MnP-type PtGe [Pnma, orthorhombic], neutral V_Pt center, Pt-rich growth conditions by r²SCAN => defect formation energy without geometry optimisation 1.61 eV, Δμ_tot 0.0 μ_B